orthorhombic TlCl in Cmcm | PET-OMat-S (machine-learned potential) | volume of the unit cell: 267.5 Å³ | number of atoms in the cell: 8
hexagonal Be2Mn in P6_3/mmc | PET-MAD-S 1.6 (machine-learned potential) | conventional cell volume (12 atoms): 97.79 Å³ | volume per atom: 8.149 Å³
tetragonal CdHgS2 in P-4m2 | DFT (PBEsol) | unit-cell volume: 100.6 Å³ | number of formula units Z: 1
CsKMnGa4O9 in Cm | r2SCAN+U | unit-cell volume: 418.6 Å³ | number of formula units Z: 2
tetragonal Hf2NbGe2 in P4/mbm | TPSS | volume of the conventional unit cell: 179.6 Å³ | number of formula units Z: 2 | volume per atom: 17.96 Å³
rhombohedral AgIn2Sn in R3m | SevenNet-l3i5 (machine-learned potential) | unit cell volume (hexagonal axes): 634.3 Å³ | number of formula units Z: 6
monoclinic La24Ti7SbO48 in Cm | HSE06 hybrid DFT | volume of the unit cell (160 atoms): 2597 Å³
alpha′-Ag3In in Pm-3m | r2SCAN meta-GGA | volume of the conventional unit cell (Z = 1): 73.45 Å³